{"formula": "Ag2Cl8INa", "sg": "P2/m", "xc": "r2SCAN+rVV10", "formation energy [eV/atom]": -0.73}
{"formula": "Cd2MgSe2Te", "sg": "P3m1", "xc": "DFT (LDA)", "formation energy [eV/atom]": -0.64}